Within r2SCAN+rVV10, rhombohedral PtSe (R-3m) is found to have a first-neighbor distance r(Pt–Se) of 2.44 Å.

rhombohedral AISe (R-3m) was studied in BEEF-vdW, where its N(E) within ~0.4 eV of EF equals 0.346 states/eV per atom.

tetragonal K2TlPO4 (I-42m) was studied in hybrid DFT (HSE06), where its calculated density equals 4.315 g/cm3, its mean NN distance equals 1.993 Å, its lattice parameter along the a axis equals 6.400 Å, its unit cell dimension c equals 7.094 Å and its average distance from the K site to its 4 nearest neighbors equals 2.624 Å.

A two-dimensional crystal of monoclinic Hf3Pt2Se10 (C2/m) (1 monolayer) was studied in r2SCAN+D3(BJ)+SOC, where its theoretical direct gap Eg,dir equals 0.932 eV.

Within r2SCAN+rVV10, trigonal KInCl3 (P-3) is found to have a distance to the convex hull of 0.0 meV per atom, a cohesive energy of the solid of 3.26 eV/atom and a calculated density of 2.99 g/cm3.

Within r2SCAN+U, wolframite-type nickel(II) molybdate (001) (top layer O, then O) is found to have a surface energy γ of 1.03 J m-2.

tetragonal yttrium chromate(V) (I4_122) was studied in r2SCAN+U, where its ratio of bulk modulus to shear modulus equals 2.75, its speed of longitudinal sound waves equals 6.89 km/s, its transverse sound velocity equals 3.41 km/s, its average elastic wave velocity vm equals 3.83 km/s, its Debye temp. equals 482 K and its minimum lattice thermal conductivity κ_min equals 1.4 W/mK.

Conduction electrons in Ni2In-type strontium difluoride was studied in r2SCAN + SOC, where its maximum S²σ/τ at 300 K equals 3.2 ×10¹⁰ W/(m K² s), its maximum S²σ/τ at 600 K equals 9.0 ×10¹⁰ W/(m K² s) and its maximum S²σ/τ at 900 K equals 19 ×10¹⁰ W/(m K² s).

Zn on In's site in InAl3P4 (P-43m) was studied in r2SCAN, against HSE06's band edges, where its acceptor transition level relative to the valence band maximum equals 0.19 eV and its depth ΔE of the deepest defect level from the closer of Ec and Ev equals 0.19 eV.

Within hybrid DFT (HSE06), a (001)-oriented film of Rb2HgGeSe4 (approximately 14 Å thick, indexed in the ordered unit cell, with Te on the outermost Se sites) (remark: doubtful: the cells may differ in a second way, such as a distortion that only some of them made, so their differences needn't come from the stated change) is found to have an ionization potential of 4.79 eV.

Within DFT-PBEsol, orthorhombic BaAg3Al5 (021) (Cmcm) is found to have a surface energy γ of 1.02 J m-2.

Within r2SCAN+D3(BJ), monoclinic BaVI4 (P2/m) is found to have a modulus of rigidity (Hill average) of 7.48 GPa, a polycrystalline Young's modulus (Hill) of 19.06 GPa, a largest on-site spin moment of 2.681 μB and an isotropic Poisson ratio (VRH) of 0.274.

Within r2SCAN+rVV10, the (11-20) surface of ZnInAsTe (R3m) (8.6 Å film) is found to have a theoretical bandgap energy of 1.41 eV.

Within r2SCAN+rVV10 shifted to the HSE06 gap, trigonal K3As2Br6Cl3 (P-3m1) is found to have an ordinary index no at 589 nm (E ⊥ c) of 2.36 and a c-axis refractive index at 589 nm of 2.33.

hexagonal Hf3NiPt2Zn3 (P-62m) was studied in DFT (r2SCAN), where its ρλ product along the least favorable axis equals 22.6 ×10⁻¹⁶ Ω m².

Mg2O(CN2) (C2/m) was studied in r2SCAN+rVV10, where its magnetization M equals 0.00 μ_B/atom.

Within PBEsol+D3(BJ), monoclinic Ba6Se3TeS2 (C2/m) ((001) plane strained biaxially by -3%) is found to have a theoretical bandgap energy of 1.55 eV.

Within DFT (r2SCAN), monoclinic K3EuF7 (Cm) is found to have a mean Bader effective charge QB of K of 0.90 e, a mean Bader effective charge QB of Eu of 2.46 e and a mean Bader effective charge QB of F of -0.74 e.

Within DFT (r2SCAN), trigonal Sc2Mg (P-3m1) is found to have an interband ε2 at 0.5 eV of 35, an interband ε2 at 0.75 eV of 33, an interband ε2 at 1 eV of 41, an interband ε2 at 1.25 eV of 30, an interband ε2 at 1.5 eV of 23 and an interband ε2 at 2 eV of 16.

Within mBJ, monoclinic ordered Sn0.5Ge0.5O (Pc) is found to have a threshold energy for strong absorption (10 per micrometer) of 3.361 eV, a power reflection coefficient at 589 nm of 18.86 %, an index of refraction n for 589 nm light of 2.535, an absorption index k at 589 nm of 0.000, an index of refraction n for 193 nm light of 1.647 and an absorption index k at 193 nm of 1.160.

tetragonal TaPt3 (I4/mmm) was studied in DFT (r2SCAN), where its C33 equals 386.3 GPa, its C44 equals 134.4 GPa, its isotropic Poisson ratio (VRH) equals 0.321, its polycrystalline longitudinal sound velocity equals 4.621 km/s, its polycrystalline shear wave velocity equals 2.373 km/s and its elastic Debye temperature θD equals 316.5 K.

Within DFT (r2SCAN), monoclinic ordered CsBeBr2.5Cl0.5 (Cm) is found to have a directionally averaged hole effective mass (harmonic mean) of 1.880 mₑ, a maximum phonon frequency at Γ (simulation cell) of 540.1 cm-1 and an excess enthalpy over a mechanical mixture of Cmc21 CsBeCl3 and Cmc21 CsBeBr3 of 0.538 meV per atom.

Within revTPSS, CuIn2PSe2 (I-4m2) is found to have an E_f of -0.28 eV/atom.

Within r2SCAN with HSE06 band edges, an O vacancy defect in rhombohedral Sr2Zr7O16 (R-3) (Wyckoff 6c, x = 0, y = 0, z = 0.43) (remark: further charges may be stable) is found to have a transition level ε(2+/0) measured from the VBM of 4.13 eV and a transition level ε(2+/0) measured down from the CBM of 1.54 eV.

Within r2SCAN+U, monoclinic Y2NiAlO6 (010) (P2_1/c) (top layer O, then O and Y, from the bulk band edges) is found to have a surface electron affinity of 5.52 eV.

Within r2SCAN+rVV10, a-Nb2O5-SiO2-La2O3 (molar ratio 50.8:38.7:10.5) (remark: a learned potential made the glass) is found to have a constant-volume specific heat (harmonic approximation, 500 K) of 0.585 kJ/(kg K) and a constant-volume specific heat (harmonic approximation, 600 K) of 0.609 kJ/(kg K).

monoclinic WNi6Rh2 (C2/m) was studied in DFT (r2SCAN), where its μ_0M_s equals 0.37 T and its spin polarization of the density of states at the Fermi level equals -39 %.

Within r2SCAN+rVV10, orthorhombic AuInSnSe3 (Cmcm) is found to have an EFG tensor eigenvalue Vzz for In of 8.02 ×10²¹ V/m², an EFG asymmetry parameter η at the In site of 0.17, an In quadrupolar coupling constant CQ (absolute value) of 150 MHz, a highest ν_NQR(In) of 24.9 MHz, an EFG tensor eigenvalue Vzz for Sn of 18.2 ×10²¹ V/m² and an EFG asymmetry parameter η at the Sn site of 0.46.

Within HSE06, as a correction to r2SCAN+rVV10, tetragonal Cu2BeGeTe4 (100) (I-4) is found to have an E_vac − E_VBM (HSE06) of 4.80 eV.

As measured, undoped LiTaO3 (R3c) has a band gap of 4.8 eV. Substitutional N on the O site (site 2 of 3) in triclinic lithium metatantalate (P-1) (1/18 substitution) was studied in r2SCAN0 (remark: doubtful), where its theoretical maximum bandgap in the neighbourhood of the Fermi energy equals 3.661 eV.

Within hybrid DFT (HSE06), rhombohedral MgAl2GeO6 (R3) is found to have an average volume per atom of 9.0 Å³/atom.

rhombohedral BaCu2Al (R-3m) was studied in DFT-PBEsol, where its average volume per atom equals 22.2 Å³/atom.